crystal, symmetry, functional, remark, result
cubic YPd3(111) contact to hexagonal InGaO3(0001), -, r²SCAN+rVV10 with HSE06 band edges, this method failed a lab check: a barrier's change between two metals on one substrate, n-SBH -0.12 eV; p-SBH 3.41 eV
Rb2KPuF6, P21/c, r²SCAN+U, -, volume 21 Å³/atom